Calculated properties

r2SCAN with HSE06 band edges gives H in an interstitial position (H_i) in Ag4SiO4 (silver orthosilicate) in P4_2/n, No. 86 (in equilibrium with the competing phases the host would decompose into) a formation energy with Fermi level in mid gap of 1.14 eV.

r2SCAN+rVV10 with HSE06 band edges gives Se on As's site in BaAs2 in Pc (site 2a at 0.72 0.15 0.25, in the growth that favours it most) (remark: further charges may be stable) a formation energy with Fermi level in mid gap of 1.80 eV.

r2SCAN with HSE06 band edges predicts that a Ca-on-Tm antisite defect (Ca_Tm) in TmCaLiF6 in P4_2nm, No. 102 (optimal growth conditions for forming the defect) (remark: further charges may be stable) has a formation energy with Fermi level in mid gap of -1.18 eV.

r2SCAN+rVV10 with HSE06 band edges gives a Sb-on-As antisite defect (Sb_As) in ordered AlSb0.5As0.5 in P-4m2, No. 115 (optimal growth conditions for forming the defect) a formation energy with Fermi level in mid gap of -0.02 eV.

r2SCAN+rVV10 with HSE06 band edges predicts that a native Ge interstitial (Ge_i) in Cs2GeCl6 (caesium hexachlorogermanate) in Fm-3m, No. 225 (optimal growth conditions for forming the defect) (remark: further charges may be stable) has a formation energy with Fermi level in mid gap of -0.49 eV.

r2SCAN with HSE06 band edges predicts that Mg replacing La (Mg_La) in Ag3LaP2S8 in C2/c, No. 15 (optimal growth conditions for forming the defect) has a formation energy with Fermi level in mid gap of 0.02 eV.

r2SCAN with HSE06 band edges gives Cr replacing Mg (Cr_Mg) in Mg6SeS5 in C2/m, No. 12 (most favourable growth environment for this defect, position 4i, (x, y, z) = (0.26, 0, 0.75)) a formation energy with Fermi level in mid gap of 0.27 eV.

r2SCAN with HSE06 band edges gives F replacing S (F_S) in ordered Mg0.5Zn0.5S in P-4m2, No. 115 (optimal growth conditions for forming the defect) a formation energy with Fermi level in mid gap of 0.86 eV.

r2SCAN+rVV10 with HSE06 band edges predicts that F on Se's site in MgZnSe2 in Pna21 (site 4a at 0.07 0.62 0.37, in the growth that favours it most) has a formation energy with Fermi level in mid gap of 1.30 eV.

r2SCAN with HSE06 band edges predicts that Al replacing Ge (Al_Ge) in HgAg2GeS4 in Pc, No. 7 (optimal growth conditions for forming the defect) has a formation energy with Fermi level in mid gap of 0.42 eV.

r2SCAN with HSE06 band edges gives Si replacing P (Si_P) in Ag2P3 in C2/m, No. 12 (most favourable growth environment for this defect, position 4i, (x, y, z) = (0.32, 0, 0.03)) a formation energy with Fermi level in mid gap of 0.86 eV.

r2SCAN+rVV10 with HSE06 band edges predicts that La replacing Sr (La_Sr) in B1 strontium monosulfide (optimal growth conditions for forming the defect) (remark: further charges may be stable) has a formation energy with Fermi level in mid gap of -0.99 eV.

r2SCAN with HSE06 band edges predicts that C replacing O (C_O) in Nb2CaO4 in Pbcm, No. 57 (Wyckoff position 8e (0.01, 0.14, 0.5), at the chemical potential limit most favorable to the defect) has a formation energy with Fermi level in mid gap of 2.03 eV.

r2SCAN with HSE06 band edges predicts that F vacancy in SrSF in Cmce (in the growth that favours it most) has a formation energy with Fermi level in mid gap of 1.13 eV.

r2SCAN with HSE06 band edges predicts that an In-on-Mo antisite defect (In_Mo) in MoIn2O6 in P4_2/mnm, No. 136 (optimal growth conditions for forming the defect) has a formation energy with Fermi level in mid gap of 4.93 eV.

r2SCAN with HSE06 band edges gives Pd vacancy in PdP2 in C2/c (in the growth that favours it most) (remark: further charges may be stable) a formation energy with Fermi level in mid gap of 2.49 eV.